Calculated properties

GaGeTeSe glass (atomic ratio Ga:Ge:Te:Se = 11:19:58:12) / r2SCAN+rVV10 (remark: a learned potential made the glass) / harmonic heat capacity (500 K): 0.235 J/(g K) / harmonic heat capacity (600 K): 0.236 J/(g K)
Si–Zr–O glass (27.7 at.% Si, 5.7 at.% Zr and 66.7 at.% O) / r2SCAN+rVV10 (remark: a learned potential made the glass) / harmonic heat capacity (100 K): 0.241 J/(g K) / harmonic heat capacity (150 K): 0.374 J/(g K) / harmonic heat capacity (200 K): 0.485 J/(g K) / harmonic heat capacity (250 K): 0.577 J/(g K) / harmonic heat capacity (300 K): 0.653 J/(g K) / harmonic heat capacity (400 K): 0.767 J/(g K)
amorphous Co42Fe27Ta18Ni13 / r2SCAN (remark: a learned potential made the glass) / harmonic heat capacity (100 K): 0.182 J/(g K) / harmonic heat capacity (150 K): 0.239 J/(g K) / harmonic heat capacity (200 K): 0.266 J/(g K) / harmonic heat capacity (250 K): 0.281 J/(g K) / harmonic heat capacity (300 K): 0.290 J/(g K) / harmonic heat capacity (400 K): 0.299 J/(g K)
Hf–Ta–Si–O glass (27.9 at.% Hf, 3 at.% Ta, 2 at.% Si and 67.2 at.% O) / r2SCAN+rVV10 (remark: a learned potential made the glass) / harmonic heat capacity (100 K): 0.118 J/(g K) / harmonic heat capacity (150 K): 0.175 J/(g K) / harmonic heat capacity (200 K): 0.220 J/(g K) / harmonic heat capacity (250 K): 0.254 J/(g K) / harmonic heat capacity (300 K): 0.279 J/(g K) / harmonic heat capacity (400 K): 0.312 J/(g K)
amorphous Al68Hf27La5 oxide / r2SCAN+rVV10 (remark: a learned potential made the glass) / harmonic heat capacity (500 K): 0.563 J/(g K) / harmonic heat capacity (600 K): 0.589 J/(g K)
Bi–Pb–Zn–O glass (27.2 at.% Bi, 10.4 at.% Pb, 5.6 at.% Zn and 56.8 at.% O) / r2SCAN+rVV10 (remark: a learned potential made the glass; the cells have voids) / harmonic heat capacity (100 K): 0.135 J/(g K) / harmonic heat capacity (150 K): 0.174 J/(g K) / harmonic heat capacity (200 K): 0.201 J/(g K) / harmonic heat capacity (250 K): 0.220 J/(g K) / harmonic heat capacity (300 K): 0.233 J/(g K) / harmonic heat capacity (400 K): 0.248 J/(g K)
amorphous Ga62In38 oxide / r2SCAN+rVV10 (remark: a learned potential made the glass) / harmonic heat capacity (500 K): 0.503 J/(g K) / harmonic heat capacity (600 K): 0.519 J/(g K)
GeTeS glass (atomic ratio Ge:Te:S = 24:26:50) / r2SCAN+rVV10 (remark: a learned potential made the glass) / harmonic heat capacity (100 K): 0.220 J/(g K) / harmonic heat capacity (150 K): 0.274 J/(g K) / harmonic heat capacity (200 K): 0.307 J/(g K) / harmonic heat capacity (250 K): 0.327 J/(g K) / harmonic heat capacity (300 K): 0.339 J/(g K) / harmonic heat capacity (400 K): 0.354 J/(g K)
amorphous Sb26Ge5Te69 / r2SCAN+rVV10 (remark: a learned potential made the glass) / harmonic heat capacity (500 K): 0.201 J/(g K) / harmonic heat capacity (600 K): 0.201 J/(g K)
Zn–Ga–W–O glass (30.1 at.% Zn, 6.4 at.% Ga, 5.9 at.% W and 57.5 at.% O) / r2SCAN+rVV10 (remark: a learned potential made the glass) / harmonic heat capacity (100 K): 0.211 J/(g K) / harmonic heat capacity (150 K): 0.295 J/(g K) / harmonic heat capacity (200 K): 0.357 J/(g K) / harmonic heat capacity (250 K): 0.404 J/(g K) / harmonic heat capacity (300 K): 0.438 J/(g K) / harmonic heat capacity (400 K): 0.482 J/(g K)
Y–Si–B–Al–O glass (13.2 at.% Y, 11.3 at.% Si, 7.5 at.% B, 5.7 at.% Al and 62.3 at.% O) / r2SCAN+rVV10 (remark: a learned potential made the glass) / harmonic heat capacity (100 K): 0.231 J/(g K) / harmonic heat capacity (150 K): 0.353 J/(g K) / harmonic heat capacity (200 K): 0.451 J/(g K) / harmonic heat capacity (250 K): 0.530 J/(g K) / harmonic heat capacity (300 K): 0.594 J/(g K) / harmonic heat capacity (400 K): 0.687 J/(g K)
Al–Si–O–N glass (35.1 at.% Al, 8.8 at.% Si, 28.1 at.% O and 28.1 at.% N) / r2SCAN+rVV10 (remark: a learned potential made the glass) / harmonic heat capacity (500 K): 0.997 J/(g K) / harmonic heat capacity (600 K): 1.06 J/(g K)
Si–Mg–O–N glass (30 at.% Si, 7.5 at.% Mg, 52.5 at.% O and 10 at.% N) / r2SCAN+rVV10 (remark: a learned potential made the glass) / harmonic heat capacity (500 K): 0.987 J/(g K) / harmonic heat capacity (600 K): 1.05 J/(g K)
Hf–Lu–O glass (22.7 at.% Hf, 12.8 at.% Lu and 64.5 at.% O) / r2SCAN+rVV10 (remark: a learned potential made the glass) / harmonic heat capacity (500 K): 0.308 J/(g K) / harmonic heat capacity (600 K): 0.317 J/(g K)
amorphous Si55Ca20Zr17B8 oxide / r2SCAN+rVV10 (remark: a learned potential made the glass) / harmonic heat capacity (100 K): 0.254 J/(g K) / harmonic heat capacity (150 K): 0.389 J/(g K) / harmonic heat capacity (200 K): 0.497 J/(g K) / harmonic heat capacity (250 K): 0.584 J/(g K) / harmonic heat capacity (300 K): 0.654 J/(g K) / harmonic heat capacity (400 K): 0.758 J/(g K)
GeTeSe glass (atomic ratio Ge:Te:Se = 33:16:51) / r2SCAN+rVV10 (remark: a learned potential made the glass) / harmonic heat capacity (500 K): 0.289 J/(g K) / harmonic heat capacity (600 K): 0.291 J/(g K)